First-principles data

Q: What does DFT-r2SCAN give for Al1 Ni3 Y3 (Cmcm, orthorhombic)?
A: The electronic density of states at the Fermi level N(EF) is 0.76 per eV per atom.

Task: estimate the DFT-r2SCAN result for Ba1 Ga2 (Imma, orthorhombic).
Answer: electronic density of states at the Fermi level N(EF) 0.15 per eV per atom

Task: estimate the DFT-r2SCAN result for Ga1 Pd14 Sc1 (P4/mmm, tetragonal).
Answer: electronic density of states at the Fermi level N(EF) 0.95 per eV per atom

Task: estimate the DFT-r2SCAN result for Al2 Nb2 Zr1 (P4/mbm, tetragonal).
Answer: electronic density of states at the Fermi level N(EF) 0.59 per eV per atom

Q: What does DFT-r2SCAN give for C6 Nb1 Ti5 (C2/m, monoclinic)?
A: The electronic density of states at the Fermi level N(EF) is 0.19 per eV per atom.

Q: What does DFT-r2SCAN give for Fe1 Ga1 Rh2 (P4/mmm, tetragonal)?
A: The electronic density of states at the Fermi level N(EF) is 0.31 per eV per atom.

Task: estimate the DFT-r2SCAN result for Ti3CoAl3Si2 (P-62m).
Answer: electronic density of states at the Fermi level N(EF) 0.52 per eV per atom

Task: estimate the DFT-r2SCAN result for As1 Bi1 Sc2 (P63/mmc, hexagonal).
Answer: electronic density of states at the Fermi level N(EF) 0.23 per eV per atom